Calculated properties

Within r2SCAN+rVV10, tetragonal GaNdSi (No. 109) (remark: 4f moments left out) is found to have a net magnetic moment of 0.00 μB/formula unit.